First-principles data

## LaBi₃ (space group No. 139)
r2SCAN+rVV10 results
CIELAB lightness: 82
a* (CIELAB colour): 3
CIELAB b* (+ yellow, − blue): 2
colour coordinate C* (CIELAB): 4

## Ba₃Ir₄Ge₁₆ (space group No. 139)
DFT (r2SCAN) results
CIELAB lightness: 75
a* (CIELAB colour): 0.00
colour coordinate C* (CIELAB): 1

## Ca₃Ir₇B₂ (space group No. 166)
DFT (r2SCAN) results
CIELAB lightness: 86
a* (CIELAB colour): -1
CIELAB b* (+ yellow, − blue): 6
colour coordinate C* (CIELAB): 6

## TiW₂AlC₂ (space group No. 194)
DFT (r2SCAN) results
CIELAB lightness: 74
a* (CIELAB colour): 2
CIELAB b* (+ yellow, − blue): 2
colour coordinate C* (CIELAB): 3